Computed values

r2SCAN+rVV10 run on LiSiF5(11-2) slab in #15 (remark: perhaps lowered by a distortion) finished: surface energy γ = 0.40 J m-2
r2SCAN run on Sc5Hg4B8(0001) slab in #164 finished: surface energy γ = 0.36 J m-2